Task: estimate the r2SCAN+rVV10 shifted to the HSE06 gap result for BaAg2RuBr8 (No. 2).
Answer: refractive index n at 30° from [010] (λ = 589 nm) 1.79, refractive index (589 nm, 32° from c) 2.11 and index of refraction at 60° to the a-axis for a wavelength of 589 nm 2.30

Q: What does r2SCAN+rVV10 shifted to the HSE06 gap give for C2H5AgN2O5 (No. 14)?
A: The refractive index n along [010] at λ = 589 nm is 1.70, the RI at 589 nm (close to the ab-plane normal) is 1.72 and the index of refraction at 9° to the a-axis for a wavelength of 589 nm is 1.85.

Q: What does r2SCAN+U shifted to the HSE06 gap give for Li2CaUF8 (No. 82)?
A: The n(E ⊥ c) at 589 nm is 1.51 and the refractive index at 589 nm for light polarized along c is 1.54.

Q: What does r2SCAN+U shifted to the HSE06 gap give for Magnéli phase V4O7?
A: The refractive index (589 nm, 7° from c) is 3.06, the refractive index n at 51° from [010] (λ = 589 nm) is 3.28 and the index of refraction at 46° to the a-axis for a wavelength of 589 nm is 3.94.